Computed values

formula & space group & experimental value & theory & E$_{f}$ [eV/atom] \\
\hline
tetragonal MgBePbGeP$_{4}$ & I$\bar{4}$ & - & DFT-PBEsol & -0.15 \\
cubic GdS & Fm$\bar{3}$m & formation enthalpy -440 kJ/mol (298 K, solution calorimetry) & DFT-r2SCAN & -2.27 \\
hexagonal Mg$_{2}$IrSi & P6$_{3}$/mmc & - & DFT (LDA) & -0.62 \\
orthorhombic Ti$_{3}$Mo$_{5}$ & Imm2 & - & PET-OMAD-S (machine-learned potential) & -0.11 \\
LaPtN & P42/mmc & - & MACE-MPA-0 (machine-learned potential) & -0.92 \\
triclinic C$_{24}$H$_{36}$N$_{2}$NiO$_{8}$ & P1 & - & r²SCAN+rVV10 & -0.33 \\
orthorhombic Nb$_{14}$RhZn & Cmmm & - & DFT-r2SCAN & -0.07 \\
NaV2O4 & C2/c & - & optB86b-vdW & -2.40 \\
cubic Sr$_{4}$Ga$_{10}$Sn$_{13}$ & I$\bar{4}$3m & - & DFT-r2SCAN & -0.26 \\
tetragonal NiRh$_{2}$Ga$_{3}$ & P4/mmm & - & DFT-r2SCAN & -0.59 \\
YSeF & P21/m & - & DFT-r2SCAN & -3.20 \\
Cs2PoI6 & Fm-3m & - & PET-MAD-S 1.6 (machine-learned potential) & -1.19 \\